First-principles data

Formula	Space group	Case	Method	Remark	κL along a in a single 100 nm grain [W m⁻¹ K⁻¹]	Lattice thermal conductivity κL of an individual 100 nm crystallite along the b axis [W m⁻¹ K⁻¹]	c-axis lattice thermal conductivity of a single 100 nm grain [W m⁻¹ K⁻¹]
Cu₂GaAlSe₂S₂	C2, no. 5	temperature: 600 K	r²SCAN	-	1.6	1.5	1.7
Nd3FeGaS7	P63	at 300 K	r²SCAN	-	0.58	0.58	1.0
Zn₂Mn₃O₈	P6₃mc, no. 186	temperature: 300 K	r2SCAN+U	-	9.0	9.0	4.5
K₂CaThSe₄	P2/m, no. 10	temperature: 300 K	r2SCAN+rVV10	-	1.8	3.0	1.3
Na₂GeS₃	P2₁/c, no. 14	temperature: 300 K	r²SCAN	-	0.80	0.63	1.1
ThAgPO	P4/nmm, no. 129	temperature: 300 K	r²SCAN	These force constants put the top of the spectrum at 499 cm⁻¹, where frozen waves give 563, so the fit is doubtful	6.2	6.2	1.3
betaII-lithium iron silicate	-	temperature: 300 K	r2SCAN+U	-	8.8	3.9	4.9
V₂O₃F	Amm2, no. 38	temperature: 600 K	r2SCAN+U	-	9.4	6.4	3.5
GdY3O6	C2	at 600 K	r²SCAN	-	3.1	3.2	3.2
ZnSnAsP	Cc, no. 9	temperature: 600 K	r²SCAN	-	4.0	3.8	4.1
Sr₄HfZr₃O₁₂	P1̄, no. 2	temperature: 600 K	r²SCAN	-	1.9	1.9	1.9
Sr₂SnO(PO₄)₂	C2/c, no. 15	temperature: 300 K	r²SCAN	-	1.8	1.3	1.6